Calculated properties

Crystal; Symmetry; System; Functional; Remark; Result
CdSe0.114S0.886; F-43m, No. 216; randomly mixed alloy; r2SCAN+rVV10; -; "mixing energy 1.6 meV/atom; alloy interaction parameter 0.031 eV per shared site; calculated density 4.90 g/cm^3; excess volume relative to Vegard's law -0.1 %"
ZnSe0.929O0.071; P63mc; random alloy; r2SCAN; -; "mixing energy 35.9 meV/atom; alloy interaction parameter 1.083 eV per shared site; calculated density 5.33 g/cm^3; excess volume relative to Vegard's law -0.2 %"
Pb0.633Zn0.367Te; Fm-3m; random alloy; r2SCAN+rVV10; The cell didn't keep the structure that is given, since its atoms moved up to 1.5 Å from their sites, so its values are those of a distorted form; "mixing energy 16.0 meV/atom; alloy interaction parameter 0.138 eV per shared site; calculated density 7.21 g/cm^3; excess volume relative to Vegard's law 9.5 %"
InTa0.35Nb0.65O4; P2/c, No. 13; randomly mixed alloy; r2SCAN; -; "mixing energy -0.1 meV/atom; alloy interaction parameter -0.002 eV per shared site; calculated density 6.92 g/cm^3; excess volume relative to Vegard's law 0.0 %"
Hf0.625V0.375O2; P21/c, No. 14; randomly mixed alloy; r2SCAN; -; "mixing energy 37.7 meV/atom; alloy interaction parameter 0.483 eV per shared site; total spin moment per atom 0.12 μ_B/atom; calculated density 8.24 g/cm^3; excess volume relative to Vegard's law 3.1 %"
Ir0.492Pd0.508; Fm-3m, No. 225; randomly mixed alloy; r2SCAN; -; "mixing energy 116.5 meV/atom; alloy interaction parameter 0.466 eV per shared site; total spin moment per atom 0.00 μ_B/atom; calculated density 17.02 g/cm^3; excess volume relative to Vegard's law -0.6 %"
GdV0.25Ti0.75O3; Pnma, No. 62; randomly mixed alloy; r2SCAN+U; -; "mixing energy -3.9 meV/atom; alloy interaction parameter -0.104 eV per shared site; total spin moment per atom 1.15 μ_B/atom; calculated density 7.14 g/cm^3; excess volume relative to Vegard's law 0.2 %"
Mg0.114Zn0.886Te; P63mc, No. 186; randomly mixed alloy; r2SCAN+rVV10; -; "mixing energy 7.0 meV/atom; alloy interaction parameter 0.139 eV per shared site; calculated density 5.45 g/cm^3; excess volume relative to Vegard's law 0.0 %"
Cu1.25In0.75O; Pn-3m, No. 224; randomly mixed alloy; r2SCAN; The cell didn't keep the structure that is given, since its atoms moved up to 2.3 Å from their sites and it was strained by 8%, so its values are those of a distorted form; "mixing energy -88.0 meV/atom; alloy interaction parameter -0.563 eV per shared site; calculated density 6.50 g/cm^3; excess volume relative to Vegard's law 0.7 %"
Zn0.5Mg0.5GeP2; I-42d, No. 122; randomly mixed alloy; r2SCAN; -; "mixing energy 11.5 meV/atom; alloy interaction parameter 0.183 eV per shared site; calculated density 3.55 g/cm^3; excess volume relative to Vegard's law 0.0 %"
Cu2ZnSi0.917Ge0.083Te4; I-42m, No. 121; randomly mixed alloy; r2SCAN+rVV10; -; "mixing energy 0.1 meV/atom; alloy interaction parameter 0.011 eV per shared site; calculated density 5.81 g/cm^3; excess volume relative to Vegard's law 0.0 %"
Ga0.633Ru0.367P; F-43m, No. 216; randomly mixed alloy; r2SCAN; -; "mixing energy 146.4 meV/atom; alloy interaction parameter 1.261 eV per shared site; total spin moment per atom 0.00 μ_B/atom; calculated density 4.83 g/cm^3; excess volume relative to Vegard's law 0.7 %"